First-principles data

[r2SCAN+rVV10] LaHfOx glass (La:Hf = 92:8) (remark: a learned potential made the glass; this method failed its lab check; its conductivities tend to be low): thermal conductivity at 300 K from Allen-Feldman theory = 0.737 W/m-K, D_th at 300 K = 0.349 mm²/s